Calculations on monoclinic Rb2SeS3 [C2/c, monoclinic] with r2SCAN+rVV10 yield a unit cell volume of 674.4 Å³ and a number of formula units Z of 4. With r2SCAN+rVV10, we obtain for trigonal SiAs4Te7 [P-3m1, trigonal] a unit cell volume (Z = 1) of 329.5 Å³. With SOGGA, we obtain for tetragonal Ga2Al4P3Sb3 [P-4m2, tetragonal] a unit cell volume (Z = 1) of 290.1 Å³ and a volume per atom of 24.17 Å³. With DFT (PBEsol), we obtain for D022 TiAl3 [I4/mmm, tetragonal] a unit cell volume (Z = 2) of 124.9 Å³. Calculations on tetragonal La2HgCuSb4 [P-4m2, tetragonal] with DFT (PBE) yield a unit cell volume of 213.8 Å³ and a number of atoms in the cell of 8. With DFT (PBEsol), we obtain for tetragonal WPt2In [P4/mmm, tetragonal] a unit cell volume of 64.97 Å³ and a number of formula units Z of 1. Calculations on tetragonal ScHf3C4 [I4/m, tetragonal] with r2SCAN meta-GGA yield a unit cell volume of 2005 Å³ and a number of atoms in the cell of 160. With HSE12s, we obtain for cubic NbMn4In [F-43m, cubic] a unit cell volume of 450.2 Å³, a number of formula units Z of 4 and a volume per atom of 18.76 Å³. Calculations on tetragonal Bi2ZrO5 [P42, tetragonal] with r2SCAN+rVV10 yield a unit cell volume (64 atoms) of 969.0 Å³. Calculations on NbRuRhAl [P4mm] with PET-OMat-S (machine-learned potential) yield a unit cell volume (4 atoms) of 59.53 Å³. With DFT (PBEsol), we obtain for tetragonal Sc5Pd2Sb [I4/mcm, tetragonal] a unit cell volume (Z = 4) of 653.4 Å³ and a volume per atom of 20.42 Å³. Calculations on cubic GaAs with GFN1-xTB (tight binding) yield a unit cell volume (Z = 4) of 192.7 Å³. Calculations on Ca2AgIO6 [Pnnm] with HSE06 hybrid DFT yield a unit cell volume of 282.2 Å³ and a number of atoms in the cell of 20. With r2SCAN+rVV10, we obtain for Ru2As [Pnma] a unit cell volume (Z = 4) of 165.5 Å³. With DFT (PBEsol), we obtain for hexagonal LaIr3GeSi [P63/mmc, hexagonal] a unit cell volume (Z = 2) of 203.6 Å³. Calculations on K4Eu2UGe4O16 [P-1] with r2SCAN meta-GGA yield a unit cell volume of 442.5 Å³ and a number of formula units Z of 1. With DFT (PBEsol), we obtain for tetragonal Ti2Si [I4/mcm, tetragonal] a unit cell volume of 181.5 Å³ and a number of formula units Z of 4. With PET-MAD-S 1.6 (machine-learned potential), we obtain for Al4P3N [P-43m] a unit cell volume of 139.6 Å³ and a number of atoms in the cell of 8. Calculations on triclinic InGa7O12 [P-1, triclinic] with r2SCAN meta-GGA yield a unit cell volume of 437.2 Å³ and a number of formula units Z of 2. With r2SCAN meta-GGA, we obtain for L10 TiRh a unit cell volume (2 atoms) of 29.53 Å³ and a volume per atom of 14.76 Å³. With r2SCAN+rVV10, we obtain for cubic HgIn2S4 [Fd-3m, cubic] a unit cell volume of 1292 Å³, a number of atoms in the cell of 56 and a volume per atom of 23.08 Å³. With r2SCAN meta-GGA, we obtain for orthorhombic Li2AgAuZrS4 [I222, orthorhombic] a unit cell volume of 398.6 Å³, a number of formula units Z of 2 and a volume per atom of 22.14 Å³. With r2SCAN meta-GGA, we obtain for tetragonal Ba3SrCa2Mo2O12 [P-4m2, tetragonal] a unit cell volume (20 atoms) of 291.6 Å³ and a volume per atom of 14.58 Å³. With r2SCAN meta-GGA, we obtain for tetragonal Na5InO4 [P-42m, tetragonal] a unit cell volume (10 atoms) of 151.9 Å³ and a volume per atom of 15.19 Å³.